Computed values

Task: estimate the rigid-ion Morse (force field) result for MgSiO3 (R32, no. 155).
Answer: unit cell volume (hexagonal axes, Z = 6) 273.1 Å³

Task: estimate the r2SCAN result for Cs2Hg3I8 (Cm).
Answer: conventional cell volume 1258 Å³, number of atoms in the cell 26 and volume per atom 48.40 Å³